Simulation summary

With PBEsol+DMFT at 600 K with a fixed double counting, we obtain for V3CP (Cmcm) a spectral weight on magnetic ions normalised to the total at the poorer edge of the DMFT energy gap, assigned 0 if there is no gap or a broad band sets it of 0.00 % and an electronic heat capacity coefficient by DMFT of 11.55 mJ/(mol K²).

Calculations on Ti4AlGe6Si (I-4m2) with PBEsol+DMFT at 600 K with a fixed double counting yield a spectral weight on magnetic ions normalised to the total at the poorer edge of the DMFT energy gap, assigned 0 if there is no gap or a broad band sets it of 0.00 % and an electronic heat capacity coefficient by DMFT of 5.93 mJ/(mol K²).

Calculations on ScVGe (P4/nmm) (double counting: fixed, bands: pbesol, kelvin: 600) with PBEsol+DMFT at 600 K with a fixed double counting yield a spectral weight on magnetic ions normalised to the total at the poorer edge of the DMFT energy gap, assigned 0 if there is no gap or a broad band sets it of 0.00 % and an electronic heat capacity coefficient by DMFT of 12.9 mJ/(mol K²).

Calculations on VNiSi (Pnma) (double counting: fixed, bands: pbesol, kelvin: 600) with PBEsol+DMFT at 600 K with a fixed double counting yield a spectral weight on magnetic ions normalised to the total at the poorer edge of the DMFT energy gap, assigned 0 if there is no gap or a broad band sets it of 0.00 % and an electronic heat capacity coefficient by DMFT of 8.7 mJ/(mol K²).

Calculations on Ti3Ge (I-4) with PBEsol+DMFT at 600 K with a fixed double counting yield a spectral weight on magnetic ions normalised to the total at the poorer edge of the DMFT energy gap, assigned 0 if there is no gap or a broad band sets it of 0.00 % and an electronic heat capacity coefficient by DMFT of 14.24 mJ/(mol K²).

With r2SCAN+DMFT at 600 K with a fixed double counting, we obtain for V2MnB2 (P4/mbm) (double counting: fixed, bands: r2scan, kelvin: 600) a spectral weight on magnetic ions normalised to the total at the poorer edge of the DMFT energy gap, assigned 0 if there is no gap or a broad band sets it of 0.00 % and an electronic heat capacity coefficient by DMFT of 8.5 mJ/(mol K²).

With PBEsol+DMFT at 600 K with a fixed double counting, we obtain for HfTi3 (P6/mmm) (double counting: fixed, bands: pbesol, kelvin: 600) a spectral weight on magnetic ions normalised to the total at the poorer edge of the DMFT energy gap, assigned 0 if there is no gap or a broad band sets it of 0.00 % and an electronic heat capacity coefficient by DMFT of 9.6 mJ/(mol K²).

With PBEsol+DMFT at 600 K with a fixed double counting, we obtain for Fe3CoB4 (Pm) a spectral weight on magnetic ions normalised to the total at the poorer edge of the DMFT energy gap, assigned 0 if there is no gap or a broad band sets it of 0.00 % and an electronic heat capacity coefficient by DMFT of 63.2 mJ/(mol K²).

With PBEsol+DMFT at 600 K with a fixed double counting, we obtain for Ti2Co3CuGa2 (P42/mcm) (double counting: fixed, bands: pbesol, kelvin: 600) a spectral weight on magnetic ions normalised to the total at the poorer edge of the DMFT energy gap, assigned 0 if there is no gap or a broad band sets it of 0.00 % and an electronic heat capacity coefficient by DMFT of 40.8 mJ/(mol K²).

Calculations on Ti2Ge3 (Cmce) with PBEsol+DMFT at 600 K with a fixed double counting yield a spectral weight on magnetic ions normalised to the total at the poorer edge of the DMFT energy gap, assigned 0 if there is no gap or a broad band sets it of 0.00 % and an electronic heat capacity coefficient by DMFT of 7.05 mJ/(mol K²).

Calculations on ZrTiC (R3m) (double counting: fixed, bands: pbesol, kelvin: 600) with PBEsol+DMFT at 600 K with a fixed double counting yield a spectral weight on magnetic ions normalised to the total at the poorer edge of the DMFT energy gap, assigned 0 if there is no gap or a broad band sets it of 0.00 % and an electronic heat capacity coefficient by DMFT of 4.26 mJ/(mol K²).

Calculations on NdTiGe (P4/nmm) (double counting: fixed, bands: pbesol, kelvin: 600) with PBEsol+DMFT at 600 K with a fixed double counting (remark: 4f levels left out) yield a spectral weight on magnetic ions normalised to the total at the poorer edge of the DMFT energy gap, assigned 0 if there is no gap or a broad band sets it of 0.00 % and an electronic heat capacity coefficient by DMFT of 13.32 mJ/(mol K²).